Computed values

P63mc CdBr2(0001) [4H polytype] on I-42m Ag2BaGeS4(100) was studied in r2SCAN+rVV10, where its work of interfacial separation equals 0.191 J/m^2, its minimum distance across the interface d<sub>min</sub> equals 3.47 angstrom and its interfacial dipole equals -0.239 eV.

Within r2SCAN+rVV10, Pnma SrCaSi(001) on P-62m CaAgAs(10-10) is found to have a work of interfacial separation of 1.45 J/m^2, a minimum distance across the interface d<sub>min</sub> of 2.46 angstrom and an interfacial dipole of -1.18 eV.

potassium hydride (100)/indium phosphide (110) was studied in r2SCAN+rVV10, where its work of interfacial separation equals 0.746 J/m^2, its minimum distance across the interface d<sub>min</sub> equals 1.84 angstrom and its interfacial dipole equals -4.06 eV.

VNi<sub>3</sub> (112)/rhombohedral gallium oxide (0001) was studied in r2SCAN+rVV10 (remark: this method failed a lab check: work of separation), where its work of interfacial separation equals 1.97 J/m^2.

Within r2SCAN+rVV10, potassium tetrachloropalladate(II) (100)/germanium (111) is found to have a work of interfacial separation of 0.286 J/m^2, a minimum distance across the interface d<sub>min</sub> of 3.30 angstrom and an interfacial dipole of -1.50 eV.

magnesium telluride (11-20)/Sr<sub>3</sub>Ti<sub>2</sub>O<sub>7</sub> (001) was studied in r2SCAN+rVV10, where its work of interfacial separation equals 0.726 J/m^2, its minimum distance across the interface d<sub>min</sub> equals 1.99 angstrom and its interfacial dipole equals 3.22 eV.

Within r2SCAN+rVV10, P4/nmm SnO(001) on Pnma Ba3GeO(010) is found to have a work of interfacial separation of 0.49 J/m^2 and a minimum distance across the interface d<sub>min</sub> of 3.76 angstrom.

C2/c LuNbO4(010) on Cmc21 Si2N2O(110) was studied in r2SCAN+rVV10, where its work of interfacial separation equals 2.35 J/m^2, its minimum distance across the interface d<sub>min</sub> equals 1.69 angstrom and its interfacial dipole equals -1.21 eV.

F-43m AlAs(100) on C2/m Al2O3(100) was studied in r2SCAN+rVV10, where its work of interfacial separation equals 0.758 J/m^2, its minimum distance across the interface d<sub>min</sub> equals 1.88 angstrom and its interfacial dipole equals 1.64 eV.

ruthenium (10-11)/cubic zinc sulfide (110) was studied in r2SCAN+rVV10 (remark: this method failed a lab check: work of separation), where its work of interfacial separation equals 2.40 J/m^2.

Within r2SCAN+rVV10, silver subfluoride (01-11)/antimony (0001) is found to have a work of interfacial separation of 0.79 J/m^2, a minimum distance across the interface d<sub>min</sub> of 2.72 angstrom and a V<sub>CPD</sub> of 0.43 eV.

Pm-3n Nb3Pt(110) on Pbcn Mo2C(010) was studied in r2SCAN+rVV10, where its work of interfacial separation equals 5.16 J/m^2, its minimum distance across the interface d<sub>min</sub> equals 2.10 angstrom and its V<sub>CPD</sub> equals -0.319 eV.

Pnma YF3(010) on F-43m LuNiSb(110) was studied in r2SCAN+rVV10, where its work of interfacial separation equals 0.82 J/m^2, its minimum distance across the interface d<sub>min</sub> equals 2.18 angstrom and its interfacial dipole equals -0.20 eV.

Within r2SCAN+rVV10, scandium aluminate (100)/indium oxide (110) is found to have a work of interfacial separation of 1.89 J/m^2, a minimum distance across the interface d<sub>min</sub> of 2.06 angstrom and an interfacial dipole of 0.569 eV.

pentatungsten trisilicide (110)/nickel(II) sulfide (11-20) was studied in r2SCAN+rVV10, where its work of interfacial separation equals 3.03 J/m^2, its minimum distance across the interface d<sub>min</sub> equals 2.25 angstrom and its V<sub>CPD</sub> equals -0.85 eV.

Pmmn Cu3Al(100) on F-43m InSb(110) was studied in r2SCAN+rVV10 (remark: this method failed a lab check: work of separation), where its work of interfacial separation equals 1.28 J/m^2.

diplatinum silicide (100)/ruthenium (10-10), fit 4 was studied in r2SCAN+rVV10, where its work of interfacial separation equals 4.26 J/m^2, its minimum distance across the interface d<sub>min</sub> equals 2.40 angstrom and its V<sub>CPD</sub> equals 0.423 eV.

Pd<sub>7</sub>Se<sub>4</sub> (010)/copper (100) was studied in r2SCAN+rVV10, where its work of interfacial separation equals 2.64 J/m^2, its minimum distance across the interface d<sub>min</sub> equals 2.43 angstrom and its V<sub>CPD</sub> equals 0.302 eV.

Within r2SCAN+rVV10, InGa<sub>3</sub>N<sub>4</sub> (010) [wurtzite (11-20)]/tantalum(V) nitride (110) is found to have a work of interfacial separation of 1.74 J/m^2, a minimum distance across the interface d<sub>min</sub> of 1.92 angstrom and an interfacial dipole of -0.45 eV.

Within r2SCAN+rVV10, I41/a CaZnF4(001) on C2/c BiVO4(010) is found to have a work of interfacial separation of 1.30 J/m^2, a minimum distance across the interface d<sub>min</sub> of 2.43 angstrom and an interfacial dipole of -0.275 eV.

titanium aluminide (110)/silver chloride (100) was studied in r2SCAN+rVV10 (remark: this method failed a lab check: work of separation), where its work of interfacial separation equals 1.80 J/m^2.

Within r2SCAN+rVV10, neodymium (0001)/titanium ditelluride (0001) is found to have a work of interfacial separation of 2.24 J/m^2, a minimum distance across the interface d<sub>min</sub> of 3.20 angstrom and a V<sub>CPD</sub> of -1.69 eV.

Within r2SCAN+rVV10, cadmium chloride (0001)/AlGaAs<sub>2</sub> (112) [zincblende (110)] is found to have a work of interfacial separation of 0.177 J/m^2, a minimum distance across the interface d<sub>min</sub> of 3.58 angstrom and an interfacial dipole of -0.0421 eV.

the gold (111)–B-type pentoxide-type niobium pentoxide (110) interface was studied in r2SCAN+rVV10 (remark: this method failed a lab check: a work of adhesion's change between two substrates), where its work of separation (WoS) equals 0.680 J/m^2, its adhesion work (no more than twice the surface energy of the metal) equals 0.682 J/m^2 and its equilibrium contact angle equals 116 deg.